DFT results

Fe2 Hf1 Nb1 [P4/mmm] was studied in DFT (r2SCAN), where its distance to the convex hull equals 156 meV per atom, its atomization energy per atom equals 5.57 eV atom⁻¹, its total density of states (TDOS) at EF equals 0.68 per eV per atom, its bare Sommerfeld coefficient equals 6.40 mJ/(mol K²), its crystal density equals 10.58 g/cm³ and its formation enthalpy with spin-orbit coupling equals -0.043 eV atom⁻¹.

Within r2SCAN+U, Ba4 Cr1 O12 Ta3 [Im-3m] is found to have a distance to the convex hull of 65 meV per atom, a total density of states (TDOS) at EF of 0.18 per eV per atom, a bare Sommerfeld coefficient of 8.4 mJ/(mol K²), a crystal density of 8.25 g/cm³ and a formation enthalpy with spin-orbit coupling of -3.189 eV atom⁻¹.